Simulation summary

rock-salt TiC (Fm-3m) by GGA-PBEsol → conventional cell volume (Z = 4) 79.13 Å³
ZnAg (Fd-3m, No. 227) by r²SCAN → unit cell volume (Z = 16) 504.4 Å³, volume per atom 15.76 Å³
CsRbNi15In13Sb4 (R3m) by r2SCAN+rVV10 → unit-cell volume (hexagonal axes, 102 atoms) 1972 Å³
Li3Pt4Al (P-6m2) by r²SCAN → unit cell volume 112.7 Å³, number of atoms in the cell 8